Simulation summary

r2SCAN+D3(BJ) gives CuTe2I (P2_1/c, #14) a cell volume of 502.0 Å³, a number of atoms in the cell of 16 and a volume per atom of 31.37 Å³. AM05 predicts that hexagonal-diamond germanium has a cell volume (4 atoms) of 92.77 Å³. WC predicts that Nb3TaSb4 (Pmm2, #25) has a cell volume (8 atoms) of 169.1 Å³ and a volume per atom of 21.13 Å³. PET-MAD-S 1.6 (machine-learned potential) gives AgLaAs (P6_3/mmc, #194) a cell volume (6 atoms) of 144.0 Å³ and a volume per atom of 24.00 Å³. r2SCAN predicts that V2Al7Be2RbO18 (R-3m, #166) has a cell volume (hexagonal axes) of 963.9 Å³, a number of formula units Z of 3 and a volume per atom of 10.71 Å³. revTPSS gives chromium diphosphide (C2/m, #12) a cell volume (Z = 4) of 147.5 Å³ and a volume per atom of 12.29 Å³. rSCAN gives AlMoN2 (P3m1, #156) a cell volume (4 atoms) of 44.33 Å³. r2SCAN gives CoGa3B4O12 (R32, #155) a cell volume (hexagonal axes) of 1006 Å³ and a number of formula units Z of 6. r2SCAN gives GaAu2Cu3 (Cmmm, #65) a cell volume (24 atoms) of 338.2 Å³. PBEsol gives Ge6Se5 (C2/m, #12) a cell volume (Z = 2) of 467.8 Å³. PBEsol predicts that Lu2CH2 (I-4m2, #119) has a cell volume of 192.9 Å³ and a number of atoms in the cell of 10. r2SCAN gives NiCo2Ta2Si (Cmcm, #63) a cell volume of 301.9 Å³ and a number of formula units Z of 4. LDA predicts that Co3ZnGa2 (P4/mmm) has a cell volume (6 atoms) of 66.73 Å³. vdW-DF2 predicts that sodium magnesium fluoride (Pnma, #62) has a cell volume of 235.0 Å³, a number of formula units Z of 4 and a volume per atom of 11.75 Å³. PET-OMat-S (machine-learned potential) predicts that CuMgP (F-43m, #216) has a cell volume (Z = 4) of 197.6 Å³. PBE gives niobium phosphide (P-6m2, #187) a cell volume (2 atoms) of 32.03 Å³. r2SCAN+rVV10 gives Ga2MgTe2Se2 (R-3m, #166) a cell volume (hexagonal axes, Z = 3) of 578.8 Å³. r2SCAN predicts that NaCl-type magnesium selenide has a cell volume (8 atoms) of 163.9 Å³. r2SCAN gives Al2Au2Pd (Cmc2_1, #36) a cell volume of 320.6 Å³ and a number of formula units Z of 4. r2SCAN+rVV10 predicts that PbBiAs (P-3m1) has a cell volume (Z = 6) of 542.0 Å³. PBE predicts that NiCoSi4 (R-3m, #166) has a cell volume (hexagonal axes, 18 atoms) of 233.8 Å³ and a volume per atom of 12.99 Å³. r2SCAN gives Au2EuBa (Pmn2_1, #31) a cell volume (Z = 2) of 241.3 Å³. r2SCAN+U gives Fe2LiNaO4 (Cm, #8) a cell volume (64 atoms) of 630.4 Å³. MACE-MPA-0 (machine-learned potential) predicts that MoSi2-type Ti2Pd (I4/mmm) has a cell volume (Z = 2) of 95.97 Å³.